Calculated properties

Formula	Symmetry	Method	Result
CoPtNiAl3	No. 99	MACE-MPA-0 (machine-learned potential)	unit-cell volume 76.26 Å³; number of formula units Z 1
Li2MnSiSe4	Pmn21	r²SCAN	unit-cell volume 373.9 Å³; number of atoms in the cell 16
LaMg2H7	No. 92	r²SCAN	unit-cell volume (40 atoms) 382.8 Å³
RbIF	I4/mmm	HSE	unit-cell volume 375.2 Å³; number of atoms in the cell 12
YSc3In2P2N4	No. 12	GGA-PBEsol	unit-cell volume (Z = 2) 356.5 Å³
CdMg2SeTe2	No. 21	vdW-DF	unit-cell volume (12 atoms) 366.6 Å³; volume per atom 30.55 Å³
Cs2Au2CdP2	No. 12	r²SCANh	unit-cell volume (14 atoms) 534.2 Å³; volume per atom 38.16 Å³
HfN	No. 189	GGA-PBEsol	unit-cell volume 75.10 Å³; number of formula units Z 3; volume per atom 12.52 Å³
titanite-type CaSi2O5	-	GGA-PBEsol	unit-cell volume (32 atoms) 323.0 Å³
Sr2ZnBi2	No. 36	r²SCAN+D3(BJ)-ATM+SOC	unit-cell volume (20 atoms) 667.5 Å³
MgCd8	I4/mmm	HISS	unit-cell volume 392.0 Å³; number of formula units Z 2
TaTi3Se8	No. 164	PBE+D3(BJ)	unit-cell volume 247.0 Å³; number of formula units Z 1
RaLaEuZnO5	No. 69	r²SCAN	unit-cell volume 1089 Å³; number of atoms in the cell 72
Bi2PdO4	P4/ncc	r²SCAN	unit-cell volume (28 atoms) 445.8 Å³
Ba2OsO6	No. 164	HSE	unit-cell volume (9 atoms) 129.0 Å³; volume per atom 14.33 Å³
Zn2As2O7	No. 12	GGA-PBE	unit-cell volume 275.1 Å³; number of formula units Z 2; volume per atom 12.50 Å³
Pt3S	Cmcm	HSE	unit-cell volume 257.3 Å³; number of formula units Z 4
Nb6InSi	No. 81	r²SCAN	unit-cell volume 584.0 Å³; number of atoms in the cell 32; volume per atom 18.25 Å³
TiFe2	No. 139	r²SCAN	unit-cell volume (Z = 2) 79.02 Å³; volume per atom 13.17 Å³
GaHCl2	No. 15	r²SCAN+D4	unit-cell volume 713.0 Å³; number of atoms in the cell 32
Ta3Sc2Zn	No. 123	PET-OMat-S (machine-learned potential)	unit-cell volume 113.9 Å³; number of atoms in the cell 6; volume per atom 18.98 Å³
Ta3Co8Al	No. 160	PET-OMat-S (machine-learned potential)	unit-cell volume (hexagonal axes, 36 atoms) 447.0 Å³
RbYSe2	No. 194	r²SCAN	unit-cell volume 248.3 Å³; number of formula units Z 2
B2NP	No. 156	GGA-PBEsol	unit-cell volume (4 atoms) 34.77 Å³
MnPdPtNi	No. 47	GGA-PBEsol	unit-cell volume 52.94 Å³; number of formula units Z 1; volume per atom 13.23 Å³
K2Au3Tl	R-3m	GGA-PBE	unit-cell volume (hexagonal axes) 478.3 Å³; number of atoms in the cell 18
ordered Mg0.5Zn0.5Au	No. 71	SevenNet-0 (machine-learned potential)	unit-cell volume (8 atoms) 137.0 Å³; volume per atom 17.12 Å³
GaOF	No. 62	r²SCAN	unit-cell volume (Z = 4) 136.1 Å³
W2GeSi3	No. 123	BEEF-vdW	unit-cell volume 168.7 Å³; number of formula units Z 2
GaSb4P2As3	No. 160	r²SCAN	unit-cell volume (hexagonal axes) 999.0 Å³; number of formula units Z 3
Ta2Nb2CrN5	No. 187	GGA-PBEsol	unit-cell volume (10 atoms) 101.6 Å³
B2CSe	No. 122	mBEEF	unit-cell volume (16 atoms) 155.3 Å³